When HfAu₂Cu (space group P4/mmm, #123) (constrained to the TaAu₂Cu lattice) is calculated with r2SCAN (remark: doubtful), the mean magnitude of the group velocity on the Fermi surface is 6.886 10⁵ m/s.
When Bi₂Te₃ (space group C2/m, #12) is calculated with rev-vdW-DF2, the mean density of states in a window of roughly ±0.2 eV centred on EF is 0.070 states/eV per atom.
We ran r2SCAN on Bi₂TiO₅ (space group Cmc2₁, #36) and found that its root-mean-square displacement of Bi along one axis at 298 K is 0.092 Å, its root-mean-square displacement of Ti along one axis at 298 K is 0.079 Å and its root-mean-square displacement of O along one axis at 298 K is 0.117 Å.
We ran r2SCAN on Bi4Si3O12 (space group I-43d) and found that its electron occupation of the 2p subshell per oxygen atom is 5.1 and its normalized first moment of the occupied O 2p projected density of states about the VBM is -2.73 eV.
We ran N12 on CaZnSi (space group C2/m, #12) and found that its cell volume per atom is 18.5 Å³ per atom.
When C₂₄H₃₀Cl₄N₄O₂ (space group P-1, #2) is calculated with r2SCAN+rVV10 shifted to the HSE06 gap, the n∞ is 1.77, the ε∞ is 3.12, the n(589 nm) is 1.82, the long-wavelength birefringence is 0.360, the birefringence value (Δn) at λ = 589 nm is 0.419 and the Abbe coefficient is 19.
We ran r2SCAN+rVV10 on Si₂₃.₄Mg₈.₉B₄.₈O₆₂.₉ glass (remark: a learned potential made the glass) and found that its longitudinal wave velocity is 5.74 km/s and its S-wave velocity is 3.31 km/s.
We ran r2SCAN on V₃GeC (space group Cmcm, #63) and found that its V 3d contribution to N(EF) in states per eV per V atom is 0.84, its Ge 4s contribution to N(EF) in states per eV per Ge atom is 0.006, its Ge 4p contribution to N(EF) in states per eV per Ge atom is 0.090 and its C 2p contribution to N(EF) in states per eV per C atom is 0.062.
We ran r2SCAN+U on CrGeSbO₆ (space group P4₂nm, #102) (for T = 300 K) and found that its κL along a is 31 W/m-K, its κph ∥ b is 31 W/m-K and its lattice thermal conductivity κl in the c direction is 39 W/m-K.
We ran r2SCAN on LaAl₆ (space group P4/nbm, #125) and found that its electric field gradient Vzz at La is 2.02 ×10²¹ V/m², its lanthanum electric field gradient (EFG) asymmetry parameter is 0.00, its magnitude of the La quadrupole coupling constant is 10.0 MHz and its La NQR frequency ν_NQR (highest line) is 2.15 MHz.
When V₂Ni₃Ga (space group Cmmm, #65) is calculated with r2SCAN + spin-orbit coupling, the spin-only magnetisation is 0.69 T.
We ran B3LYP on CuBS2 (space group I-42d) and found that its median optical transition energy is 7.673 eV.
When GaPO₄ (space group I-4, #82) is calculated with PBEsol, the median optical transition energy is 11.61 eV.
We ran r2SCAN on TaNi₂Rh (space group P4/mmm, #123) and found that its elastic shear modulus is 124 GPa, its Young's modulus (Y) is 321 GPa, its lateral contraction ratio ν is 0.29, its volumetric mass density is 12.9 g cm⁻³, its incompressibility K is 255 GPa and its universal anisotropy index (5G_V/GR + KV/KR − 6) is 0.32.
We ran r2SCAN+D4 on Ba2OPo (space group P4/nmm) and found that its lowest zone-center optical phonon frequency (negative if imaginary) is 31.64 cm-1, its direction-averaged optical dielectric constant is 5.333, its long-wavelength refractive index n∞ averaged over polarisation directions is 2.309 and its optical birefringence (extraordinary minus ordinary) is -0.102.
When SrAcGaO₄ (space group I4mm, #107) is calculated with MACE-MPA-0 (machine-learned potential), the cell volume per atom is 14.2 Å³ per atom.
When Ca₂PtSe (space group P4/mmm, #123) is calculated with PBEsol, the lowest zone-center optical phonon frequency (negative if imaginary) is 39.92 cm-1.
When ZnS (space group P3m1, #156) is calculated with r2SCAN, the energy above the hull (EAH) is 0.0 meV/atom, the energy of cohesion is 3.19 eV atom⁻¹ and the volumetric mass density is 4.13 g cm⁻³. Measurements on ZnS (phase not stated) find a cohesive energy of 615.51 kJ/mol, or 3.1897 eV per atom (enthalpy of atomisation at 298.15 K). Measurements on ZnS (α, wurtzite, P63mc) find a density of 4.08 g/cm³.
When Cs₂CuI₃Br (space group Immm, #71) is calculated with HSE06, the calculated bandgap is 0.00 eV.
We ran r2SCAN with HSE06 band edges on oxygen on the phosphorus site (O_P) in chalcopyrite MgSiP₂ (at the chemical potential limit most favorable to the defect) and found that its formation energy at the VBM for charge state +1 is 1.23 eV, its formation energy at the VBM for charge state 0 is 2.20 eV and its formation energy at the VBM for charge state -1 is 3.87 eV.
When CsCeS₂ (space group R-3m, #166) is calculated with r2SCAN+rVV10, the average Cs vibrational frequency ωav is 61 cm-1, the average Ce vibrational frequency ωav is 112 cm-1 and the average S vibrational frequency ωav is 196 cm-1.
We ran r2SCAN on BaTiSi₂O₇ (space group P4/mbm, #127) and found that its volumetric mass density is 3.89 g cm⁻³ and its energy of cohesion is 6.47 eV atom⁻¹.
When fluorine on the oxygen site (F_O) in zircon (ZrSiO₄) is calculated with HSE06, the metastable transition level ε(+/0) measured from the VBM is 5.78 eV and the metastable transition level ε(+/0) measured down from the CBM is 0.68 eV.
When the Cu(111)/HfO₂(110) (polar orthorhombic hafnia structure) interface is calculated with r2SCAN+rVV10, the film–substrate separation is 2.06 Å.